Within r²SCAN+rVV10, radium silver bromide (RaAgBr$_3$) [#12] is found to have an electrons per atom (filled shells, Ag 4d) of 9.9, a band centre from the valence band top (filled shells, Ag 4d) of -2.03 eV, an electrons per atom (filled shells, Br 4p) of 5.7 and a band centre from the valence band top (filled shells, Br 4p) of -1.98 eV.
calcium copper manganese telluride (CaCuMnTe$_3$) [#11] was studied in r²SCAN+rVV10, where its electrons per atom (filled shells, Cu 3d) equals 9.8, its band centre from the Fermi level (filled shells, Cu 3d) equals -2.60 eV, its electrons per atom (filled shells, Mn 3d) equals 5.4, its band centre from the Fermi level (filled shells, Mn 3d) equals -3.40 eV, its electrons per atom (filled shells, Te 5s) equals 1.9 and its band centre from the Fermi level (filled shells, Te 5s) equals -11.22 eV.
Within r2SCAN meta-GGA, Sc3MnGa5 [Amm2] is found to have an electrons per atom (filled shells, Sc 3d) of 1.9, a band centre from the Fermi level (filled shells, Sc 3d) of -1.91 eV, an electrons per atom (filled shells, Mn 3d) of 5.6, a band centre from the Fermi level (filled shells, Mn 3d) of -3.01 eV, an electrons per atom (filled shells, Ga 4s) of 1.1 and a band centre from the Fermi level (filled shells, Ga 4s) of -7.06 eV.
Ga(SH)S [#33] was studied in r2SCAN meta-GGA, where its electrons per atom (filled shells, Ga 4s) equals 1.0, its band centre from the valence band top (filled shells, Ga 4s) equals -7.35 eV, its electrons per atom (filled shells, Ga 4p) equals 1.6, its electrons per atom (filled shells, H 1s) equals 0.5, its band centre from the valence band top (filled shells, H 1s) equals -5.40 eV and its electrons per atom (filled shells, S 3p) equals 4.6.
Within r2SCAN meta-GGA, In2Sn7 [P-31m] is found to have an electrons per atom (filled shells, Sn 5p) of 2.2 and a band centre from the Fermi level (filled shells, Sn 5p) of -3.30 eV.
Within r2SCAN meta-GGA, NbBe12 [I4/mmm] is found to have an electrons per atom (filled shells, Nb 4d) of 4.1 and a band centre from the Fermi level (filled shells, Nb 4d) of -2.56 eV.
UFe₂Al₁₀ [Cmcm] was studied in r2SCAN meta-GGA, where its electrons per atom (filled shells, Al 3p) equals 2.1 and its band centre from the Fermi level (filled shells, Al 3p) equals -4.01 eV.
Within r²SCAN+rVV10, rubidium silver manganese selenide (RbAgMnSe$_2$) [#67] is found to have an electrons per atom (filled shells, Rb 4p) of 6.0, a band centre from the valence band top (filled shells, Rb 4p) of -11.07 eV, an electrons per atom (filled shells, Ag 4d) of 9.8, a band centre from the valence band top (filled shells, Ag 4d) of -3.75 eV, an electrons per atom (filled shells, Mn 3d) of 5.4 and a band centre from the valence band top (filled shells, Mn 3d) of -2.44 eV.
Ag6ZnAl5 [C2/m] was studied in r2SCAN meta-GGA, where its electrons per atom (filled shells, Ag 4d) equals 9.8, its band centre from the Fermi level (filled shells, Ag 4d) equals -6.01 eV, its electrons per atom (filled shells, Zn 3d) equals 10, its band centre from the Fermi level (filled shells, Zn 3d) equals -8.16 eV, its electrons per atom (filled shells, Al 3p) equals 2.6 and its band centre from the Fermi level (filled shells, Al 3p) equals -4.18 eV.
Within r2SCAN meta-GGA, Ba$_3$Au$_4$Sn$_2$ intermetallic [#12] is found to have an electrons per atom (filled shells, Sn 5p) of 3.6 and a band centre from the Fermi level (filled shells, Sn 5p) of -1.81 eV.
Within r2SCAN meta-GGA, CaPtO3 [Cmcm] is found to have an electrons per atom (filled shells, Pt 5d) of 7.6, a band centre from the valence band top (filled shells, Pt 5d) of -4.01 eV, an electrons per atom (filled shells, O 2p) of 5.0 and a band centre from the valence band top (filled shells, O 2p) of -3.62 eV.
C15H12BrN3O [P-1] was studied in r²SCAN+rVV10, where its electrons per atom (filled shells, N 2p) equals 3.1, its band centre from the valence band top (filled shells, N 2p) equals -4.34 eV, its electrons per atom (filled shells, Br 4p) equals 5.0 and its band centre from the valence band top (filled shells, Br 4p) equals -2.67 eV.
Within r2SCAN meta-GGA, La$_8$Co$_3$Ag$_2$ intermetallic [#10] is found to have an electrons per atom (filled shells, Ag 4d) of 9.7 and a band centre from the Fermi level (filled shells, Ag 4d) of -5.21 eV.
Within r2SCAN meta-GGA, Ti$_4$V$_4$Mo$_3$ intermetallic [#12] is found to have an electrons per atom (filled shells, Ti 3d) of 2.9, a band centre from the Fermi level (filled shells, Ti 3d) of -1.51 eV, an electrons per atom (filled shells, V 3d) of 3.9, a band centre from the Fermi level (filled shells, V 3d) of -1.48 eV, an electrons per atom (filled shells, Mo 4d) of 5.5 and a band centre from the Fermi level (filled shells, Mo 4d) of -2.10 eV.
Within r2SCAN meta-GGA, Mn$_2$Pd$_3$Au$_4$ intermetallic [#12] is found to have an electrons per atom (filled shells, Mn 3d) of 5.4, a band centre from the Fermi level (filled shells, Mn 3d) of -3.43 eV, an electrons per atom (filled shells, Pd 4d) of 9.5, a band centre from the Fermi level (filled shells, Pd 4d) of -2.64 eV, an electrons per atom (filled shells, Au 5d) of 9.7 and a band centre from the Fermi level (filled shells, Au 5d) of -4.58 eV.
Within r²SCAN+rVV10, strontium bismuth phosphide (Sr$_4$BiP$_2$) [#122] is found to have an electrons per atom (filled shells, Bi 6s) of 1.8, a band centre from the Fermi level (filled shells, Bi 6s) of -9.71 eV, an electrons per atom (filled shells, Bi 6p) of 4.7, a band centre from the Fermi level (filled shells, Bi 6p) of -0.95 eV, an electrons per atom (filled shells, P 3p) of 4.8 and a band centre from the Fermi level (filled shells, P 3p) of -0.98 eV.
sodium praseodymium oxide (NaPrO$_2$) [#141] was studied in r2SCAN meta-GGA, where its electrons per atom (filled shells, Pr 5d) equals 1.3, its band centre from the valence band top (filled shells, Pr 5d) equals -1.79 eV, its electrons per atom (filled shells, O 2p) equals 5.0 and its band centre from the valence band top (filled shells, O 2p) equals -1.22 eV.
Within r2SCAN meta-GGA, PaSc$_3$Tc$_3$ intermetallic [#160] is found to have an electrons per atom (filled shells, Pa 6d) of 3.5, a band centre from the Fermi level (filled shells, Pa 6d) of -2.61 eV, an electrons per atom (filled shells, Pa 5f) of 1.9, a band centre from the Fermi level (filled shells, Pa 5f) of -1.47 eV, an electrons per atom (filled shells, Sc 3d) of 1.7 and a band centre from the Fermi level (filled shells, Sc 3d) of -1.68 eV.
Y$_2$RhGa$_3$ intermetallic [#8] was studied in r2SCAN meta-GGA, where its electrons per atom (filled shells, Ga 4p) equals 2.2 and its band centre from the Fermi level (filled shells, Ga 4p) equals -2.82 eV.
Within r2SCAN meta-GGA, ScPtAl$_2$ intermetallic [#63] is found to have an electrons per atom (filled shells, Sc 3d) of 1.8, a band centre from the Fermi level (filled shells, Sc 3d) of -2.05 eV, an electrons per atom (filled shells, Pt 5d) of 9.0, a band centre from the Fermi level (filled shells, Pt 5d) of -4.28 eV, an electrons per atom (filled shells, Al 3p) of 2.4 and a band centre from the Fermi level (filled shells, Al 3p) of -3.32 eV.
Within r2SCAN meta-GGA, YPdAl$_6$ intermetallic [#123] is found to have an electrons per atom (filled shells, Y 4d) of 2.1, a band centre from the Fermi level (filled shells, Y 4d) of -2.48 eV, an electrons per atom (filled shells, Pd 4d) of 9.3, a band centre from the Fermi level (filled shells, Pd 4d) of -4.76 eV, an electrons per atom (filled shells, Al 3p) of 2.2 and a band centre from the Fermi level (filled shells, Al 3p) of -3.61 eV.
Within r2SCAN meta-GGA, Mg$_6$In$_2$Al intermetallic [#189] is found to have an electrons per atom (filled shells, In 5s) of 1.6, a band centre from the Fermi level (filled shells, In 5s) of -5.70 eV, an electrons per atom (filled shells, In 5p) of 3.4, a band centre from the Fermi level (filled shells, In 5p) of -2.61 eV, an electrons per atom (filled shells, Al 3p) of 3.5 and a band centre from the Fermi level (filled shells, Al 3p) of -2.59 eV.
MgZrIrCu intermetallic [#216] was studied in r2SCAN meta-GGA, where its electrons per atom (filled shells, Zr 4d) equals 3.3, its band centre from the Fermi level (filled shells, Zr 4d) equals -2.77 eV, its electrons per atom (filled shells, Ir 5d) equals 8.2, its band centre from the Fermi level (filled shells, Ir 5d) equals -2.92 eV, its electrons per atom (filled shells, Cu 3d) equals 9.7 and its band centre from the Fermi level (filled shells, Cu 3d) equals -3.39 eV.
Within r²SCAN+U+rVV10, Ni(NO3)2·2H2O [P21/c] is found to have an electrons per atom (filled shells, Ni 3d) of 8.2, a band centre from the valence band top (filled shells, Ni 3d) of -2.44 eV, an electrons per atom (filled shells, N 2p) of 1.8, a band centre from the valence band top (filled shells, N 2p) of -8.12 eV, an electrons per atom (filled shells, H 1s) of 0.4 and a band centre from the valence band top (filled shells, H 1s) of -7.22 eV.
Within r2SCAN meta-GGA, Sc4Ru3Sn [R-3m] is found to have an electrons per atom (filled shells, Sn 5p) of 3.2 and a band centre from the Fermi level (filled shells, Sn 5p) of -2.93 eV.
La2MgAu3Ga4 [P-4m2] was studied in r2SCAN meta-GGA, where its electrons per atom (filled shells, Ga 4s) equals 1.3, its band centre from the Fermi level (filled shells, Ga 4s) equals -6.39 eV, its electrons per atom (filled shells, Ga 4p) equals 2.5 and its band centre from the Fermi level (filled shells, Ga 4p) equals -2.63 eV.
Within r²SCAN+U, MnFe$_3$(PO$_4$)$_4$ [#7] is found to have an electrons per atom (filled shells, Mn 3d) of 4.9, a band centre from the valence band top (filled shells, Mn 3d) of -3.24 eV, an electrons per atom (filled shells, Fe 3d) of 5.6, a band centre from the valence band top (filled shells, Fe 3d) of -5.91 eV, an electrons per atom (filled shells, P 3p) of 1.0 and a band centre from the valence band top (filled shells, P 3p) of -5.34 eV.
Within r2SCAN meta-GGA, cesium uranium niobium oxide (CsUNbO$_6$) [#14] is found to have an electrons per atom (filled shells, Nb 4d) of 2.6, a band centre from the valence band top (filled shells, Nb 4d) of -3.07 eV, an electrons per atom (filled shells, O 2p) of 4.7 and a band centre from the valence band top (filled shells, O 2p) of -1.99 eV.
Within r2SCAN meta-GGA, TiPd$_9$Sn$_2$ intermetallic [#123] is found to have an electrons per atom (filled shells, Sn 5p) of 2.4 and a band centre from the Fermi level (filled shells, Sn 5p) of -4.43 eV.
Within r²SCAN+U, RbK₂PuO₅ [Immm] is found to have an electrons per atom (filled shells, Pu 5f) of 4.8, a band centre from the valence band top (filled shells, Pu 5f) of -1.76 eV, an electrons per atom (filled shells, O 2p) of 4.6 and a band centre from the valence band top (filled shells, O 2p) of -1.88 eV.
Zr$_4$RhIr intermetallic [#97] was studied in r2SCAN meta-GGA, where its electrons per atom (filled shells, Zr 4d) equals 3.0, its band centre from the Fermi level (filled shells, Zr 4d) equals -1.91 eV, its electrons per atom (filled shells, Rh 4d) equals 8.3, its band centre from the Fermi level (filled shells, Rh 4d) equals -3.21 eV, its electrons per atom (filled shells, Ir 5d) equals 7.9 and its band centre from the Fermi level (filled shells, Ir 5d) equals -3.42 eV.
Within r²SCAN+U, cesium rubidium tungsten fluoride (Cs$_2$RbWF$_6$) [#225] is found to have an electrons per atom (filled shells, Cs 5p) of 6.0, a band centre from the valence band top (filled shells, Cs 5p) of -8.62 eV, an electrons per atom (filled shells, Rb 4p) of 6.0, a band centre from the valence band top (filled shells, Rb 4p) of -10.42 eV, an electrons per atom (filled shells, W 5d) of 3.8 and a band centre from the valence band top (filled shells, W 5d) of -2.46 eV.